{"formula": "CaCs2Mn2Te4", "sg": "C2/m", "xc": "optB88-vdW", "net magnetic moment [μB per formula unit]": 0.00}
{"formula": "GeMn6N2Zn", "sg": "P4/mmm", "xc": "DFT (LDA)", "net magnetic moment [μB per formula unit]": 5.45}
{"formula": "PaSiSe", "sg": "P4/nmm", "xc": "DFT (r2SCAN)", "remark": "the magnetic order is undecided", "net magnetic moment [μB per formula unit]": 0.00}
{"formula": "MgMnTe2", "sg": "Cm", "xc": "DFT-PBEsol", "net magnetic moment [μB per formula unit]": 0.00}
{"formula": "EuO8TiV2", "sg": "C2", "xc": "DFT (r2SCAN)", "net magnetic moment [μB per formula unit]": 7.0}
{"formula": "CrMo2S4", "sg": "C2/c", "xc": "DFT (r2SCAN)", "net magnetic moment [μB per formula unit]": 0.00}
{"formula": "In4Se", "sg": "I4/m", "xc": "HSE06+D3", "net magnetic moment [μB per formula unit]": 0.00}
{"formula": "Al8Fe4Hf", "sg": "I4/mmm", "xc": "DFT-PBE", "net magnetic moment [μB per formula unit]": 4.7}
{"formula": "N6ScW4", "sg": "P-31m", "xc": "DFT (r2SCAN)", "net magnetic moment [μB per formula unit]": 0.00}
{"formula": "GaS", "sg": "Pnnm", "xc": "hybrid DFT (HSE06)", "net magnetic moment [μB per formula unit]": 0.00}
{"formula": "CsSr4YAs4", "sg": "P21/c", "xc": "r2SCAN+rVV10", "net magnetic moment [μB per formula unit]": 0.00}
{"formula": "Cr3FeS6", "sg": "P21/m", "xc": "DFT (r2SCAN)", "net magnetic moment [μB per formula unit]": 4.0}
{"formula": "Au3Te4V", "sg": "P-43m", "xc": "DFT (r2SCAN)", "net magnetic moment [μB per formula unit]": 0.00}
{"formula": "Al2KLiTe4", "sg": "I-4", "xc": "DFT (r2SCAN)", "net magnetic moment [μB per formula unit]": 0.00}
{"formula": "Co2Li9MgO3", "sg": "P-3m1", "xc": "DFT-PBEsol", "remark": "another spin order may be lower", "net magnetic moment [μB per formula unit]": 3.10}
{"formula": "C18MgRh17V36", "sg": "P-6m2", "xc": "DFT (r2SCAN)", "net magnetic moment [μB per formula unit]": 0.00}
{"formula": "O4TiV2", "sg": "C2/m", "xc": "DFT (r2SCAN)", "net magnetic moment [μB per formula unit]": 0.00}
{"formula": "B2C2IrLi3", "sg": "R-3m", "xc": "DFT (r2SCAN)", "net magnetic moment [μB per formula unit]": 0.00}
{"formula": "Mg3O19Pd5Ti3", "sg": "P-1", "xc": "r2SCAN+U", "net magnetic moment [μB per formula unit]": 0.00}
{"formula": "Cd8Cu16Sn7Te32Ti", "sg": "I-42m", "xc": "DFT (r2SCAN)", "net magnetic moment [μB per formula unit]": 0.00}
{"formula": "LiNaTe", "sg": "F-43m", "xc": "DFT (r2SCAN)", "net magnetic moment [μB per formula unit]": 0.00}
{"formula": "Ge6Mg7Y4", "sg": "C2/m", "xc": "DFT (r2SCAN)", "net magnetic moment [μB per formula unit]": 0.73}
{"formula": "alpha-O5SV", "sg": "P4/n", "xc": "r2SCAN+U", "remark": "the magnetic order is undecided", "net magnetic moment [μB per formula unit]": 1.00}
{"formula": "MgN2Ta", "sg": "R-3m", "xc": "DFT (r2SCAN)", "net magnetic moment [μB per formula unit]": 0.00}
{"formula": "Fe7Al2", "sg": "P-3m1", "xc": "OFR2", "net magnetic moment [μB per formula unit]": 15.13}
{"formula": "CrSe4Zr", "sg": "P2/m", "xc": "r2SCAN+rVV10", "net magnetic moment [μB per formula unit]": 2.37}
{"formula": "Be7Si7B2As16", "sg": "P-4", "xc": "hybrid DFT (HSE06)", "net magnetic moment [μB per formula unit]": 0.00}
{"formula": "alarsite (AlAsO4)", "xc": "DFT (r2SCAN)", "net magnetic moment [μB per formula unit]": 0.00}
{"formula": "EuPd4Si4", "sg": "I4/m", "xc": "PBE+U", "remark": "another spin order may be lower", "net magnetic moment [μB per formula unit]": 7.12}
{"formula": "AuPt2Sn2Te2", "sg": "P-3m1", "xc": "DFT (r2SCAN)", "net magnetic moment [μB per formula unit]": 0.00}
{"formula": "CGd2IN3", "sg": "Cmmm", "xc": "DFT (r2SCAN)", "net magnetic moment [μB per formula unit]": 0.00}
{"formula": "Ga5Ni2Y", "sg": "Immm", "xc": "DFT (r2SCAN)", "net magnetic moment [μB per formula unit]": 0.00}